First-principles data

## O6Pt3Zn(0 0 1) (space group Cmmm, No. 65), terminated by a half layer of Pt2O2, with ZnPtO4 beneath
DFT (r2SCAN) results
half the trace of the surface stress tensor (tensile positive): -1.0 N/m

## Bi3O7Rh(1 1 0) (space group C222_1, No. 20), terminated by 2 Bi, with 2 O beneath
DFT (r2SCAN) results
half the trace of the surface stress tensor (tensile positive): 1.1 N/m

## B4Co2Ti(1 0 1) (space group Immm, No. 71), terminated by a half layer of Ti, with B beneath
DFT (r2SCAN) results
half the trace of the surface stress tensor (tensile positive): 0.7 N/m

## Sr3Ga2As4 (space group C2/c), (110) surface, ending in half a plane of Sr over As
r²SCAN+rVV10 results
half the trace of the surface stress tensor (tensile positive): 0.4 N/m

## IrTi2(0 0 1) (space group I4/mmm, No. 139), terminated by a half layer of Ir, with Ti beneath
DFT (r2SCAN) results
half the trace of the surface stress tensor (tensile positive): 1.8 N/m

## Ag5La6Pt(0 0 1) (space group Cmmm, No. 65), terminated by a half layer of Ag, with 3 La beneath
DFT (r2SCAN) results
half the trace of the surface stress tensor (tensile positive): 0.5 N/m

## AlCo3Ga2(1 0 0) (space group P4/mmm, No. 123), terminated by a half layer of Ga2Al, with 3 Co beneath
DFT (r2SCAN) results
half the trace of the surface stress tensor (tensile positive): 2.4 N/m

## Co3FeGa2(1 1 0) (space group P4/mmm, No. 123), Co3FeGa2-terminated, with Co3FeGa2 beneath
DFT (r2SCAN) results
half the trace of the surface stress tensor (tensile positive): 2.9 N/m